We ran vdW-DF3-opt1 on orthorhombic Ag2Au2SeTe (Cmm2) and found that its volume is 24.9 Å³/atom. We ran PET-OMAD-S (machine-learned potential) on tetragonal Au3Ba2Se2Te2 (I4/mmm) and found that its volume is 30.1 Å³/atom. We ran HISS on CdRh2Zn (Fm-3m) and found that its volume is 14.8 Å³/atom. We ran LDA on orthorhombic GeNi3Si2 (Pmm2) and found that its volume is 11.4 Å³/atom.